{"compound": "Pt₂NiSn", "space_group": "P4/mmm, no. 123", "method": "DFT (r2SCAN)", "mean atomic volume [A^3/atom]": 15.2}
{"compound": "rhombohedral BaTiO₃ (112̄0)/perovskite YScO₃ (001)", "method": "r²SCAN+rVV10 with HSE06 band edges", "VBO (BaTiO₃ relative to YScO₃) [eV]": -0.57, "CBO (BaTiO₃ relative to YScO₃) [eV]": -3.21}